First-principles data

- SrIr2In2 (P2_1/m, No. 11): r²SCAN Vzz at the Sr nucleus 2.50 ×10²¹ V/m², Sr-site field-gradient asymmetry parameter 0.52, unsigned quadrupole coupling constant (QCC) of Sr 18.5 MHz, highest NQR transition frequency for Sr 3.01 MHz
- La3ScSe4 (Cmmm): r²SCAN+rVV10 average Bader volume per La atom 23.3 Å3, average Bader volume per Sc atom 12.5 Å3, average Bader volume per Se atom 31.7 Å3
- SrAgSi3 (I4mm, No. 107): r²SCAN volume 20 Å³/atom
- CaAgAs (P63/mmc): r²SCAN Vzz at the As nucleus -8.61 ×10²¹ V/m², As-site field-gradient asymmetry parameter 0.00, unsigned quadrupole coupling constant (QCC) of As 64.7 MHz, highest NQR transition frequency for As 32.4 MHz